SrPdTl2 (Cmcm, #63) / r²SCAN / bulk modulus B 45 GPa
Th3Ge2 (P4/mbm) / r²SCAN / bulk modulus B 87 GPa
MgCdIn2As2Te2 (Pmn2_1, #31) / r²SCAN / bulk modulus B 47 GPa
YRuGe2 (P2_1/m, #11) / r²SCAN / bulk modulus B 118 GPa
antiperovskite Ca3BiN / r²SCAN / bulk modulus B 59 GPa
Hf6Co7Al16 (Fm-3m, #225) / r²SCAN / bulk modulus B 144 GPa
SrYMg2Ni8 (R3m) / r²SCAN / bulk modulus B 117 GPa
B5PBi2Sb2 (I-4m2) / PET-OMAD-S (machine-learned potential) / bulk modulus B 98 GPa
Ag4GaAl2 (P3m1) / r²SCAN / bulk modulus B 99 GPa
Mg2CdO3 (Cc, #9) / r²SCAN / bulk modulus B 118 GPa
KGeSb (P3m1, #156) / MACE-MPA-0 (machine-learned potential) / bulk modulus B 28 GPa
HfMoAs (P-62m, #189) / PET-OMat-S (machine-learned potential) / bulk modulus B 181 GPa
CsBaBi (P4/nmm, #129), at 3 GPa / r²SCAN / bulk modulus B 23 GPa
C7H13Cl3HgN2 (Cc, #9) / r2SCAN+rVV10 / bulk modulus B 11 GPa
La3ScGa2 (Ibam, #72) / r²SCAN / bulk modulus B 46 GPa
H5NCl2 (Imm2, #44) / PBEsol+D3(BJ) / bulk modulus B 17 GPa